Compound & Space group & observed & Functional & Remark & Result \\
\hline
AtCsO3 & R3m, No. 160 & - & DFT-r2SCAN & - & energy above hull 0.0 meV/atom; density 6.66 g/cm³; formation energy with spin-orbit coupling -0.870 eV/atom \\
AgHfKS3 & P21/m, No. 11 & - & DFT-r2SCAN & - & energy above hull 8 meV/atom; cohesive energy 4.53 eV/atom; density 4.97 g/cm³; formation energy with spin-orbit coupling -1.369 eV/atom \\
Ba3InSb3 & Pnma & - & r2SCAN+rVV10 & - & energy above hull 0.0 meV/atom; cohesive energy 3.65 eV/atom; density 5.43 g/cm³; formation energy with spin-orbit coupling -1.125 eV/atom \\
CaO6RhSr2 & P21/c, No. 14 & - & DFT-r2SCAN & - & energy above hull 0.0 meV/atom; cohesive energy 5.05 eV/atom; density 5.04 g/cm³ \\
F6GaNaNi & P42nm, No. 102 & - & r2SCAN+U & - & energy above hull 14 meV/atom; density 4.20 g/cm³ \\
C10H16Ga2 & P21/c & - & r2SCAN+rVV10 & - & energy above hull 149 meV/atom; cohesive energy 4.34 eV/atom; density 1.81 g/cm³ \\
F5K3Rb2 & C2/m, No. 12 & - & DFT-r2SCAN & - & energy above hull 41 meV/atom; cohesive energy 3.71 eV/atom; density 3.09 g/cm³ \\
Rb3VTe2S2 & Fmm2 & - & r2SCAN+rVV10 & - & energy above hull 84 meV/atom; cohesive energy 3.45 eV/atom; density 3.58 g/cm³; formation energy with spin-orbit coupling -1.126 eV/atom \\
AgAu2RbS2 & C2/m, No. 12 & - & r2SCAN+rVV10 & - & energy above hull 5 meV/atom; cohesive energy 3.45 eV/atom; density 6.84 g/cm³; formation energy with spin-orbit coupling -0.477 eV/atom \\
Dy7C2OI12 & P-1 & density = 5.942 g/cm³ (single crystal, 293 K, X-ray density, single-crystal X-ray diffraction) & r2SCAN+rVV10 & 4f levels left out & energy above hull 8 meV/atom; density 6.00 g/cm³; formation energy with spin-orbit coupling -1.652 eV/atom \\
Rb3Se8SnY3 & R-3m, No. 166 & - & r2SCAN+rVV10 & - & energy above hull 32 meV/atom; cohesive energy 4.40 eV/atom; density 4.47 g/cm³; formation energy with spin-orbit coupling -1.690 eV/atom \\
FrOCN & Ima2 & - & DFT-r2SCAN & - & energy above hull 0.0 meV/atom; density 4.84 g/cm³; formation energy with spin-orbit coupling -1.043 eV/atom \\